Crystal & Space group & System & Method & Volume [Å³/atom] \\
\hline
Cr6N & P-31m & - & SevenNet-l3i5 (machine-learned potential) & 11 \\
MgCu2SnTe4 & I-42m & - & DFT-HSE06 & 30 \\
Sr2HfNbO6 & Fm-3m & - & DFT-r2SCAN & 14 \\
BaPdGe3 & I4mm & uniaxial [110] strain of -1% & SevenNet-l3i5 (machine-learned potential) & 22 \\
MnZn2Ga & P4/mmm & - & DFT-r2SCAN & 14 \\
Ca4Co3In16 & P4/mmm & - & DFT-r2SCAN & 23 \\
NaBi5Nb4O18 & Cm & - & DFT-r2SCAN & 14 \\
Cu7ZnCr8O32 & P-1 & - & r²SCAN+U & 12 \\
Bi2PdZrO6 & C2 & - & DFT-r2SCAN & 14 \\
Ba2Zn2In & C2/m & - & DFT-r2SCAN & 32 \\
Th2Si & I4/mcm & - & DFT-r2SCAN & 27 \\
RhAsSe & P2_13 & - & DFT-r2SCAN & 18 \\
C8H12CuN4O6V2 & P21/c & - & r²SCAN+rVV10 & 10 \\
C5N4 & R3c & biaxial ε_∥ = +2%, (11-20) plane & PET-OMat-S+D3(BJ) (machine-learned potential) & 15 \\
In4GeBi2S & I-42m & - & DFT-HSE06 & 33 \\
MnRu3 & P6_3/mmc & - & DFT-r2SCAN & 13 \\